First-principles data

Calculations on Ag1 In1 Mg2 Se4 (I4̄2m, #121) with GW (G0W0 from r²SCAN) yield a calculated Eg (direct) of 2.63 eV, a QP renormalization factor Z_VBM of 0.77, a QP renormalization factor Z_CBM of 0.80, a calculated Eg^SOC of 2.55 eV and a calculated Eg^dir (with SOC) of 2.55 eV.
Calculations on Al3 Th1 (P6₃/mmc, #194) with r²SCAN yield an Im ε_inter at ħω = 3 eV of 15 and an Im ε_inter at ħω = 5 eV of 8.9.
With HSE06, we obtain for electrons in Sm2O2(CN2) (P-3m1) a highest power factor normalised by the relaxation time at room temperature with a Seebeck coefficient of magnitude no less than 100 microvolts per K of 4.4 ×10¹⁰ W/(m K² s).
Calculations on Rb2YCu3F12 (C2) with r²SCAN shifted to the HSE06 gap yield an index of refraction at 22° to the a-axis for a wavelength of 589 nm of 1.54, a refractive index along the b axis at 589 nm of 2.65 and a refractive index at 589 nm at 55° to the c axis of 3.73.